Calculated properties

InGa₃AsBi₃ (#38) was studied in GAM, where its unit-cell volume equals 562.7 Å³ and its number of formula units Z equals 2.
Within GGA-PBEsol, MoPt2Au2 (P-3m1) is found to have a conventional cell volume (5 atoms) of 79.25 Å³ and a volume per atom of 15.85 Å³.
Within MACE-MPA-0 (machine-learned potential), SnSiGe₂ (#156) is found to have a cell volume V of 101.6 Å³, a number of formula units Z of 1 and a volume per atom of 25.39 Å³.
Within r²SCAN+rVV10, Eu₃Na₂ (#12) is found to have a unit cell volume (Z = 4) of 809.0 Å³.